At the PBE level, galena (lead sulfide) (space group Fm3̄m, no. 225) shows a volume of the unit cell (Z = 4) of 216.8 Å³.